DFT results

1. Cd<sub>2</sub>SnSiAs<sub>4</sub> (I-42m, #121): r²SCAN+rVV10 V<sub>zz</sub> at the As nucleus -18.8 ×10²¹ V/m², As-site field-gradient asymmetry parameter 0.73, magnitude of the As quadrupole coupling constant 142 MHz, highest-frequency As NQR line 76.8 MHz
2. Mg2CdZnS4 (I-42m), electrons: HSE06 + SOC max. power factor/τ (T = 300 K) 2.0 ×10¹⁰ W/(m K² s), max. power factor/τ (T = 600 K) 5.4 ×10¹⁰ W/(m K² s), max. power factor/τ (T = 900 K) 9.7 ×10¹⁰ W/(m K² s)
3. V<sub>2</sub>CuC (R-3m, #166): PBEsol elastic tensor component C<sub>13</sub> 121.1 GPa, elastic tensor component C<sub>33</sub> 299.0 GPa, elastic tensor component C<sub>44</sub> 83.26 GPa, orientationally averaged unscreened plasma frequency 4.139 eV, ħω_p,ab 4.191 eV, intraband plasma energy for polarisation parallel to the c axis 4.031 eV
4. wolframite-type GaNbO<sub>4</sub>, positive charge carriers (holes): HSE06 + SOC thermopower at 600 K for a doping level of 1e+18 cm⁻³ 833 uV/K, thermopower at 600 K for a doping level of 1e+19 cm⁻³ 635 uV/K, thermopower at 600 K for a doping level of 1e+20 cm⁻³ 437 uV/K, thermopower at 600 K for a doping level of 1e+21 cm⁻³ 244 uV/K